1. rock-salt lead polonide(111), terminated by a half layer of Pb over Po: r²SCAN+rVV10 surface relaxation Δz of the outer Pb atoms (relative to the slab center, outward positive) -0.45 Å
2. As1 Mg2 P3 Si2(30-1) [C2, monoclinic], terminated by P over Mg2Si2AsP: r²SCAN surface relaxation Δz of the outer P atoms (relative to the slab center, outward positive) 0.20 Å